We ran HISS on vanadium tetraphosphide [C2/c] (-2.4% biaxial strain in the (100) plane) and found that its lowest ω<sub>opt</sub>(Γ) (< 0 if imaginary) is -115.5 cm^-1.